Q: What does DFT-PBE give for Os2TaTi (Fm-3m)?
A: The unit cell volume (16 atoms) is 248.5 Å³.

Q: What does DFT-PBEsol give for Be2PbSb4Sn (I-4)?
A: The unit cell volume (16 atoms) is 450.8 Å³ and the volume per atom is 28.17 Å³.

Task: estimate the WC result for PbS (R3m).
Answer: unit cell volume (hexagonal axes) 559.5 Å³ and number of atoms in the cell 18

Task: estimate the DFT-r2SCAN result for AlAs2CsO7 (P-1).
Answer: unit cell volume (22 atoms) 322.7 Å³